First-principles data

With r²SCAN, we obtain for Ni4Au2Ge7 (C2/m) a Fermi-level DOS projected onto Ni 3d orbitals (per eV per Ni atom) of 0.33, a Fermi-level DOS projected onto Au 5d orbitals (per eV per Au atom) of 0.084, a Fermi-level DOS projected onto Ge 4s orbitals (per eV per Ge atom) of 0.064 and a Fermi-level DOS projected onto Ge 4p orbitals (per eV per Ge atom) of 0.21. Calculations on tetragonal Ti2MoFe (P4/mmm) with r²SCAN yield a Néel transition temperature of 882 K, a mean-field critical temperature of 1220 K, a Curie-Weiss temperature θCW of 1080 K and a maximum spin wave speed c_max of 30 km s⁻¹.